* OsGaAl (P4/nmm): r²SCAN+rVV10 total magnetic moment per formula unit 0.00 μB
* h-indium manganite (P6$_3$cm): r²SCAN+U (remark: the magnetic order is undecided) total magnetic moment per formula unit 1.33 μB
* PtCuNi$_2$ (P4/mmm): DFT-r2SCAN total magnetic moment per formula unit 1.65 μB
* YMoS3 (R-3): DFT-r2SCAN total magnetic moment per formula unit 0.00 μB
* BaCuSeF (P4/nmm): r²SCAN+rVV10 total magnetic moment per formula unit 0.00 μB
* Sr$_3$Co$_4$Ga$_4$ (I$\bar{4}$3m): DFT-r2SCAN total magnetic moment per formula unit 0.00 μB
* PbSe$_2$F$_{10}$ (P$\bar{4}$m2): DFT-r2SCAN total magnetic moment per formula unit 0.00 μB
* UPt$_5$ (F$\bar{4}$3m): rVV10 total magnetic moment per formula unit 0.70 μB